{"formula": "calcium cobalt zirconium oxide (Ca7CoZr12O32)", "sg": "Cm", "xc": "r2SCAN", "cell volume (Z = 2) [Å³]": 1471}
{"formula": "cobalt pentlandite (Co9S8)", "xc": "PBEsol", "unit-cell volume (Z = 4) [Å³]": 896.6}
{"formula": "GeSi3", "sg": "P-4m2", "xc": "PBEsol", "unit cell volume [Å³]": 82.56, "number of atoms in the cell": 4}
{"formula": "Ru-Rh-Al compound Ru3RhAl4", "sg": "Im-3m", "xc": "r2SCAN", "unit cell volume (Z = 2) [Å³]": 211.7}